Simulation summary

CuSiF<sub>6</sub> (copper fluorosilicate) (P-31c, no. 163) | MN12-SX | largest spin moment on one atom 0.909 μB